DFT results

## Ag₇Zn₂Al₂ (Imm2)
r²SCAN results
principal EFG component Vzz at the Al site: 1.39 ×10²¹ V/m²
asymmetry parameter of the electric field gradient at Al: 0.16
absolute value of eQV_zz/h at the aluminum nucleus: 4.94 MHz
highest ν_NQR(Al): 1.48 MHz

## BaYCo₄P₄ (P4/mmm)
r²SCAN results
Co–P nearest-neighbor distance: 2.20 Å
Y–P nearest-neighbor distance: 2.98 Å
Ba–P nearest-neighbor distance: 3.34 Å

## ε-Co (P4₁32), ε_biax = -2.4% in the (001) plane
HISS results
remark: doubtful: the cells may be in different spin or electronic states, so their differences needn't come from the stated change
density of states within about 0.4 eV of the Fermi energy: 0.241 states/eV per atom
near-EF spin polarization: -30.35 %
highest spin moment of any atom: 2.193 μ_B
measured: unstrained Co (P63/mmc): ordered moment 1.72 μB (for Co, 0 K, neutron diffraction)

## cubic GaMo₄S₈
OFR2 results
net magnetization: 0.08 Bohr magnetons per atom

## EuPtIn4 (Cmcm)
r²SCAN results
principal EFG component Vzz at the Eu site: 9.80 ×10²¹ V/m²
asymmetry parameter of the electric field gradient at Eu: 0.02
absolute value of eQV_zz/h at the europium nucleus: 214 MHz
highest ν_NQR(Eu): 64.2 MHz

## La₂MgSn (P4/mmm)
r²SCAN results
ε2 at 0.5 eV excluding the intraband (Drude) term: 48
ε2 at 0.75 eV excluding the intraband (Drude) term: 42
ε2 at 1 eV excluding the intraband (Drude) term: 31
ε2 at 1.25 eV excluding the intraband (Drude) term: 26
ε2 at 1.5 eV excluding the intraband (Drude) term: 25
ε2 at 2 eV excluding the intraband (Drude) term: 19

## La₃NiPt₂In₃ (P6̄2m)
r²SCAN results
ωp: 3.3 eV
Fermi velocity vF (rms): 0.30 ×10⁶ m/s
spin-summed Fermi-level DOS: 1.09 per eV per atom
electron–phonon coupling constant λ: 0.84
transport EPC parameter: 0.86
phonon energy at which the cumulative transport electron-phonon coupling reaches half its total: 10 meV

## CuMn₂Fe₃(PO₄)₆ (P1)
r2SCAN+U results
rate of change of the band gap with pressure: 31.5 meV/GPa
calculated volume deformation potential of the band gap aV: -3.39 eV
calculated derivative of the smallest direct gap with respect to ln V: -3.66 eV
d ln μ/d ln V of the magnetic moment μ: 0.17
bulk modulus −V(∂P/∂V): 108 GPa

## CaAu₂F₁₂ (C2), electron transport
HSE06 with spin–orbit coupling results
remark: The electrons are so heavy that they may hop rather than move in bands, which the calculation assumes
peak relaxation-time-normalized power factor at room temperature: 9.4 ×10¹⁰ W/(m K² s)

## Sr₅Rh₂Ag (I4/mcm)
r²SCAN results
resistivity–mean free path product along the worst axis: 35.0 ×10⁻¹⁶ Ω m²

## CsZnPdF₆ (Imma)
r²SCAN results
net magnetization: 0.00 Bohr magnetons per atom

## Hf₂CSe MAX phase
HSE06 results
calculated band gap: 0.00 eV

## amorphous Fe59Co21Zr13Ga7
r²SCAN results
remark: a learned potential made the glass
material density: 7.73 g/cc

## Ga₂Al₂AsSb₃ (Pmm2), neutral arsenic on the gallium site (next to 2 As and 2 Sb), 32-atom cell, μi = μi(pure element)
PBEsol results
E_form: 1.31 eV

## Cr₅Se₆ (P3̄1c)
r²SCAN results
average partial charge on chromium by Bader partitioning: 1.17 e
average partial charge on selenium by Bader partitioning: -0.97 e

## melt-quenched amorphous La₂Hf₂O₇, substitutional yttrium on the lanthanum site, avg. over sites
HSE06 results
remark: this method failed its lab check; a learned potential made the glass; the carrier often lies away from the defect
(+/0) donor level above the valence band: 0.71 eV
(+/0) donor level below the conduction band: 4.62 eV
(0/−) acceptor level above the valence band: 4.84 eV
(0/−) acceptor level below the conduction band: 0.50 eV

## Ca₆TaO₈ (Fm3̄m)
r²SCAN results
total spin magnetization with SOC: 0.46 μB per formula unit

## ZrCu₂Zn₃ (P6₃/mmc)
r²SCAN results
atomic volume: 14.6 Å³ per atom

## FeC6Sn2N6 (P-3)
HSE06+BSE results
energy of the lowest optically active exciton: 4.168 eV
BSE refractive index at 589 nm: 2.224

## film of Re(0001) on WO₃(010) (monoclinic tungsten trioxide type)
r2SCAN+rVV10 results
metal–substrate distance: 1.14 Å

## IrPt₃Si₄ (100) (Pm), Si termination above IrPt, Si and Si
r²SCAN results
work function Φ: 5.14 eV

## GaN with a Sc₀.₈Zr₀.₂O₁.₆ overlayer
r2SCAN with hybrid band edges results
remark: a learned potential made the glass
valence band offset (barrier for holes): 1.147 eV

## MnGeS₃ (P2₁/c)
r2SCAN+rVV10 results
avg. on-site spring constant k of Mn: 88 N/m
avg. on-site spring constant k of Ge: 266 N/m
avg. on-site spring constant k of S: 141 N/m

## TiNiAg (I4mm)
HSE06 results
bulk elastic modulus: 146 GPa